Simulation summary

With PBE+U, we obtain for BaSr<sub>3</sub>V<sub>2</sub>O<sub>9</sub> (#194) a magnetic moment of 0.00 μB per formula unit.
Calculations on InBi (#216) with DFT (PBEsol) yield a net magnetic moment of 0.00 μB/formula unit.
Calculations on HfZr<sub>2</sub>CrN<sub>4</sub> (#99) with DFT (PBE) (remark: not the ground state) yield a total magnetic moment of 2.84 μB/formula unit.
With r2SCAN meta-GGA, we obtain for Hf<sub>2</sub>BTe MAX phase a total spin moment of 0.00 μB per formula unit.